Simulation summary

GGA-PBE gives TaN [P63/mmc] a cell volume V of 43.07 Å³ and a number of atoms in the cell of 4.
SevenNet-0 (machine-learned potential) predicts that Al₂BInN₄ [Pm, #6] has a unit cell volume (8 atoms) of 85.67 Å³.
SevenNet-l3i5 (machine-learned potential) gives Ca2AgMg [Amm2] a volume of the conventional unit cell of 237.5 Å³ and a number of formula units Z of 2.
LDA+U gives Cu₂InLaO₄ [P-3m1, #164] a volume of the conventional unit cell of 123.7 Å³, a number of atoms in the cell of 8 and a volume per atom of 15.46 Å³.
r²SCAN gives Ba₂LaNbO₆ [C2/m, #12] a unit cell volume of 323.8 Å³ and a number of atoms in the cell of 20.
r²SCAN predicts that AgHg₃Zr₄ [I4/mmm, #139] has a unit cell volume of 335.8 Å³ and a number of formula units Z of 2.
r²SCAN predicts that MgNi₃Pd₄ [P4/mmm, #123] has a cell volume of 215.2 Å³ and a number of formula units Z of 2.
PET-MAD-S 1.6+D3(BJ) (machine-learned potential) predicts that hafnium trisulfide (HfS₃) [Cmcm, #63] has a cell volume V (16 atoms) of 330.4 Å³.
GGA-PBEsol gives CuOY₃ [Cmcm, #63] a unit cell volume (Z = 4) of 392.4 Å³.
GGA-PBE gives In₃Na₂PbSn₂ [Pmmm, #47] a unit cell volume (Z = 1) of 217.6 Å³ and a volume per atom of 27.20 Å³.
r²SCAN predicts that LiMnO4·3H2O [P63mc] has a unit cell volume of 272.7 Å³ and a number of atoms in the cell of 30.
GGA-PBEsol gives Ba2ScTaO6 [Pmm2] a volume of the conventional unit cell (10 atoms) of 138.2 Å³.
GGA-PBE gives AlGaNP [R3m, #160] a volume of the unit cell (hexagonal axes) of 188.2 Å³ and a number of formula units Z of 3.
PET-MAD-S 1.6 (machine-learned potential) predicts that Hg₄Mg₂S₅Se [P1, #1] has a volume of the conventional unit cell of 306.4 Å³ and a number of atoms in the cell of 12.
GGA-PBE gives AlLiN₄Si₂ [P1, #1] a cell volume V of 158.4 Å³ and a number of formula units Z of 2.
TM gives ordered Ga₀.₄Al₀.₂In₀.₄N [R3m, #160] a unit-cell volume (hexagonal axes) of 385.9 Å³ and a number of atoms in the cell of 30.